Calculated properties

| Crystal | Space group | Functional | Result |
|---|---|---|---|
| Ta2Ti3WMo10 | Pmmm | MACE-MPA-0 (machine-learned potential) | unit-cell volume 258.1 Å³; number of atoms in the cell 16; volume per atom 16.13 Å³ |
| Cd2Zn2Se3Te | #5 | PET-MAD-S 1.6 (machine-learned potential) | unit cell volume 432.5 Å³; number of formula units Z 2 |